compound	symmetry	functional	result
BaMnBr5	C2/c	r2SCAN+U+rVV10 shifted to the HSE06 gap	refractive index at 589 nm (at 15° from c) 2.00; refractive index at 589 nm (along b) 2.68; refractive index at 589 nm (at 42° from a) 2.93
cubic CdTe (100) grown on rhombohedral LiCoO2 (10-14)	-	r2SCAN+rVV10	work of separation 0.49 J/m²; shortest distance across 2.30 Å; interface dipole 0.68 eV